Within vdW-DF-cx, Co2NiGe6 (#164) is found to have a cell volume V (9 atoms) of 137.0 Å³. Na4CuNiS4 (P-1) was studied in r²SCAN, where its cell volume V (Z = 2) equals 397.6 Å³. La2MoSbSe2 (#115) was studied in PBE, where its conventional cell volume equals 159.3 Å³, its number of formula units Z equals 1 and its volume per atom equals 26.54 Å³. Within r²SCAN+rVV10, CdInBr2F (P21/m) is found to have a unit-cell volume of 272.7 Å³ and a number of atoms in the cell of 10. CoTeO3 (#62) was studied in r²SCAN (remark: not the ground state), where its unit-cell volume equals 240.5 Å³ and its number of atoms in the cell equals 20. C3Sb (#164) was studied in r²SCAN+rVV10, where its volume of the unit cell equals 136.8 Å³, its number of atoms in the cell equals 8 and its volume per atom equals 17.10 Å³. Within r²SCAN, Sm18Si4As17 (#164) is found to have a volume of the unit cell of 1995 Å³ and a number of formula units Z of 2. MoWAl (I4mm) was studied in LDA, where its unit cell volume (6 atoms) equals 90.21 Å³. Within LDA, PdPtH6 (#148) is found to have a volume of the conventional unit cell (hexagonal axes, 24 atoms) of 186.3 Å³ and a volume per atom of 7.762 Å³. Within r²SCAN+rVV10, Zr3Cd (#221) is found to have a conventional cell volume (Z = 1) of 87.16 Å³. Within r²SCAN+U, Mn(HF2)2 (#70) is found to have a unit cell volume of 520.2 Å³, a number of formula units Z of 8 and a volume per atom of 9.290 Å³. NaLiTaNbO6 (#146) was studied in PBEsol, where its conventional cell volume (hexagonal axes) equals 340.3 Å³, its number of formula units Z equals 3 and its volume per atom equals 11.34 Å³.